r²SCAN+rVV10 predicts that C10H13NOS in P-1 has an elastic constant (C11) of 15.6 GPa, an elastic constant (C12) of 8.9 GPa, an elastic constant (C13) of 9.4 GPa, an elastic constant (C22) of 16.3 GPa, an elastic constant (C23) of 7.8 GPa and an elastic constant (C33) of 22.3 GPa.
r²SCAN+rVV10 predicts that AgSbSe2 in C2/c has an elastic constant (C46) of -8.3 GPa.
r²SCAN+rVV10 and r²SCAN predicts that Bi3AsTe6 in R3m has an elastic constant (C11) of 74.4 GPa, an elastic constant (C12) of 19.6 GPa, an elastic constant (C13) of 18.8 GPa, an elastic constant (C33) of 31.7 GPa, an elastic constant (C44) of 20.0 GPa and an elastic constant (C14) of 10.4 GPa.
r²SCAN+rVV10 gives Ba5I3P5 in C2/m an elastic constant (C44) of 25.1 GPa, an elastic constant (C55) of 13.9 GPa, an elastic constant (C66) of 13.2 GPa, an elastic constant (C15) of 9.4 GPa, an elastic constant (C25) of -3.8 GPa and an elastic constant (C35) of -4.9 GPa.
r²SCAN+rVV10 predicts that ZnMnAl4Se8 (zinc manganese aluminum selenide) in P-4 has an elastic constant (C16) of 1.3 GPa.
r²SCAN predicts that CuPdS2 (copper palladium sulfide) in Pmna has an elastic constant (C11) of 222 GPa, an elastic constant (C12) of 81.0 GPa, an elastic constant (C13) of 86.5 GPa, an elastic constant (C22) of 89.4 GPa, an elastic constant (C23) of 85.7 GPa and an elastic constant (C33) of 104 GPa.
r²SCAN+rVV10 gives Sc5Te6 (scandium telluride) in C2/m an elastic constant (C44) of 47.0 GPa, an elastic constant (C55) of 48.8 GPa, an elastic constant (C66) of 37.3 GPa, an elastic constant (C15) of -16.9 GPa, an elastic constant (C25) of 15.6 GPa and an elastic constant (C35) of -0.6 GPa.
r²SCAN+U predicts that Sr3Co2RhO9 (strontium cobalt rhodium oxide) in C2 has an elastic constant (C11) of 245 GPa, an elastic constant (C12) of 102 GPa, an elastic constant (C13) of 81.5 GPa, an elastic constant (C22) of 246 GPa, an elastic constant (C23) of 97.0 GPa and an elastic constant (C33) of 248 GPa.
r²SCAN+rVV10 gives C6H3Li2N3O7 in P21 an elastic constant (C44) of 6.5 GPa, an elastic constant (C55) of 15.7 GPa, an elastic constant (C66) of 5.5 GPa, an elastic constant (C15) of -4.7 GPa, an elastic constant (C25) of 5.7 GPa and an elastic constant (C35) of -6.7 GPa.
r²SCAN predicts that Sr6Nb2O11 (strontium niobium oxide) in P1 has an elastic constant (C11) of 149 GPa, an elastic constant (C12) of 68.2 GPa, an elastic constant (C13) of 61.3 GPa, an elastic constant (C22) of 160 GPa, an elastic constant (C23) of 63.4 GPa and an elastic constant (C33) of 203 GPa.
r²SCAN gives La3Y3Au4 in Amm2 (remark: elastically unstable) an elastic constant (C11) of 88.1 GPa, an elastic constant (C12) of 53.4 GPa, an elastic constant (C13) of 52.4 GPa, an elastic constant (C22) of 97.2 GPa, an elastic constant (C23) of 53.5 GPa and an elastic constant (C33) of 89.5 GPa.
r²SCAN+rVV10 predicts that Ba2CaSn2Sb4 (barium calcium tin antimonide) in C2/m has an elastic constant (C11) of 50.8 GPa, an elastic constant (C12) of 15.9 GPa, an elastic constant (C13) of 16.4 GPa, an elastic constant (C22) of 63.6 GPa, an elastic constant (C23) of 31.9 GPa and an elastic constant (C33) of 34.0 GPa.
r²SCAN gives Ti4Nb4Mo3 in C2/m an elastic constant (C44) of 66.4 GPa, an elastic constant (C55) of 38.8 GPa, an elastic constant (C66) of 35.9 GPa, an elastic constant (C15) of 5.7 GPa, an elastic constant (C25) of -10.4 GPa and an elastic constant (C35) of 8.0 GPa.
r²SCAN+U predicts that F2MnNiO2 in P2/c has an elastic constant (C46) of 9.6 GPa.
r²SCAN+rVV10 gives C5H10N2O in Cc an elastic constant (C44) of 7.7 GPa, an elastic constant (C55) of 5.9 GPa, an elastic constant (C66) of 3.6 GPa, an elastic constant (C15) of 5.1 GPa, an elastic constant (C25) of -1.0 GPa and an elastic constant (C35) of 1.2 GPa.
r²SCAN+U predicts that CaMo3O13P3 in P21/m has an elastic constant (C46) of -1.3 GPa.
r²SCAN predicts that LiGaCl3 in Pnma has an elastic constant (C11) of 38.0 GPa, an elastic constant (C12) of 12.6 GPa, an elastic constant (C13) of 12.9 GPa, an elastic constant (C22) of 32.6 GPa, an elastic constant (C23) of 13.0 GPa and an elastic constant (C33) of 39.8 GPa.
r²SCAN gives intermetallic BaHfZn4 in P6/mmm an elastic constant (C11) of 141 GPa, an elastic constant (C12) of 45.0 GPa, an elastic constant (C13) of 22.3 GPa, an elastic constant (C33) of 112 GPa and an elastic constant (C44) of 17.8 GPa.
r²SCAN predicts that Sr2MgRh4Ge3 (strontium magnesium rhodium germanide) in P-4m2 has an elastic constant (C11) of 165 GPa, an elastic constant (C12) of 73.1 GPa, an elastic constant (C13) of 90.1 GPa, an elastic constant (C33) of 147 GPa, an elastic constant (C44) of 48.0 GPa and an elastic constant (C66) of 57.2 GPa.
r²SCAN+U predicts that charge-disproportionated CaFeO3 has an elastic constant (C44) of 104 GPa, an elastic constant (C55) of 89.3 GPa, an elastic constant (C66) of 85.5 GPa, an elastic constant (C15) of -0.5 GPa, an elastic constant (C25) of -0.2 GPa and an elastic constant (C35) of 0.3 GPa.
r²SCAN predicts that intermetallic Ti4CuZn5 in P4/mmm has an elastic constant (C11) of 198 GPa, an elastic constant (C12) of 59.9 GPa, an elastic constant (C13) of 94.1 GPa, an elastic constant (C33) of 169 GPa, an elastic constant (C44) of 108 GPa and an elastic constant (C66) of 49.0 GPa.
r²SCAN+rVV10 predicts that C9H16Cl2NO8Pr in P-1 has an elastic constant (C24) of -0.6 GPa, an elastic constant (C25) of 0.4 GPa, an elastic constant (C26) of -0.9 GPa, an elastic constant (C34) of -1.4 GPa, an elastic constant (C35) of -1.3 GPa and an elastic constant (C36) of -2.3 GPa.
r²SCAN predicts that Cu2GaSe2S in Cc has an elastic constant (C11) of 121 GPa, an elastic constant (C12) of 57.7 GPa, an elastic constant (C13) of 51.9 GPa, an elastic constant (C22) of 125 GPa, an elastic constant (C23) of 48.4 GPa and an elastic constant (C33) of 126 GPa.
r²SCAN+U gives UV2O6 (uranium vanadium oxide) in P-31m an elastic constant (C11) of 303 GPa, an elastic constant (C12) of 175 GPa, an elastic constant (C13) of 169 GPa, an elastic constant (C33) of 282 GPa, an elastic constant (C44) of 105 GPa and an elastic constant (C15) of 6.4 GPa.